- W2S3Se [P3m1]: PBE+D3(BJ) conventional cell volume 107.9 Å³, number of formula units Z 1, volume per atom 17.99 Å³
- ZrTaW$_2$Si$_2$ [Fmm2, #42]: GGA-PBEsol cell volume (Z = 4) 373.7 Å³, volume per atom 15.57 Å³
- spinel CdAl2O4 [Fd-3m]: r²SCAN unit cell volume (Z = 8) 589.6 Å³
- Ru$_2$HfVN$_4$ [R3m, #160]: PET-OMat-S (machine-learned potential) unit cell volume (hexagonal axes, 24 atoms) 244.5 Å³
- LiO [Pnma, #62]: PET-OMAD-S (machine-learned potential) unit cell volume 129.7 Å³, number of atoms in the cell 16, volume per atom 8.104 Å³
- SrZnSi$_2$N$_4$ [I$\bar{4}$, #82]: GGA-PBEsol volume of the conventional unit cell (16 atoms) 187.8 Å³
- Fe2Sn [P-3m1]: r²SCAN (remark: doubtful) cell volume (Z = 2) 87.77 Å³
- Ba$_4$Nb$_2$O$_9$ [P$\bar{3}$m1, #164]: r²SCAN unit-cell volume 254.2 Å³, number of atoms in the cell 15
- Ra$_2$CdSeO$_6$ [Fm$\bar{3}$m, #225]: r²SCAN volume of the conventional unit cell 571.7 Å³, number of formula units Z 4, volume per atom 14.29 Å³
- Ac$_2$PtN$_2$ [I4/mmm, #139]: r²SCAN unit cell volume 196.6 Å³, number of atoms in the cell 10, volume per atom 19.66 Å³
- Ga5AlAs6 [P3m1]: PET-MAD-S 1.6 (machine-learned potential) unit cell volume (12 atoms) 274.3 Å³, volume per atom 22.86 Å³
- HgO [R3m, #160]: GGA-PBEsol conventional cell volume (hexagonal axes) 311.3 Å³, number of formula units Z 9
- Au$_2$N$_4$TeSe [P1, #1]: rev-vdW-DF2 cell volume (8 atoms) 202.5 Å³
- Sr4Sb2O [I4mm]: LC-ωPBE unit cell volume (14 atoms) 422.3 Å³
- Gd$_2$Pd$_6$In [P$\bar{3}$m1, #164]: PET-OMat-S (machine-learned potential) unit cell volume 175.3 Å³, number of formula units Z 1
- In$_3$NbO$_4$ [Imm2, #44]: r²SCAN unit cell volume (Z = 2) 302.0 Å³